- Na2UO4 [Pbam]: r2SCAN+D4 mean electronic relative permittivity 3.577, long-wavelength refractive index (mean over directions) 1.891
- ordered Mg0.4Cd0.6S0.4Te0.6 [Imm2, no. 44]: DFT (r2SCAN) mean electronic relative permittivity 5.793, long-wavelength refractive index (mean over directions) 2.407
- MgCdZn4Te6 [P3m1, no. 156]: DFT (PBEsol) (remark: doubtful) mean electronic relative permittivity 8.230, mean lattice thermal conductivity at 300 K 5.466 W/(m K), lattice thermal conductivity across the c axis at 300 K 6.176 W/(m K), lattice thermal conductivity along the c axis at 300 K 4.047 W/(m K), mean lattice thermal conductivity at 300 K with a single isotope of each element 5.606 W/(m K), long-wavelength refractive index (mean over directions) 2.869
- Li2CdSnTe2Se2 [Fmm2]: DFT (PBEsol) (remark: doubtful) mean electronic relative permittivity 7.633, long-wavelength refractive index (mean over directions) 2.763
- RaCaSe2 [R-3m, no. 166], on the lattice of RaPbSe2: AK13 mean electronic relative permittivity 4.278, long-wavelength refractive index (mean over directions) 2.068, birefringence (extraordinary less ordinary index) 0.010
- Ag2In2GeO6 [C2/m, no. 12]: DFT (PBEsol) (remark: doubtful) mean electronic relative permittivity 4.567, long-wavelength refractive index (mean over directions) 2.137
- In2GaAlSe4 [C2], +4.5% biaxial strain in the (001) plane, other dimensions held: DFT (PBEsol) mean electronic relative permittivity 9.376, long-wavelength refractive index (mean over directions) 3.062
- Mg2BiPO6 [Cmcm, no. 63]: DFT (r2SCAN) mean electronic relative permittivity 3.303, long-wavelength refractive index (mean over directions) 1.817